We ran r2SCAN+rVV10 on Rb4I3Cl (Cmmm) and found that its energy above hull is 20 meV/atom, its cohesive energy is 2.96 eV/atom, its density is 3.48 g/cm³ and its formation energy with spin-orbit coupling is -1.823 eV/atom.

When Tl2MoCl6 (I4/mmm) is calculated with r2SCAN+U+rVV10, the energy above hull is 0.0 meV/atom, the density is 5.09 g/cm³ and the formation energy with spin-orbit coupling is -1.151 eV/atom.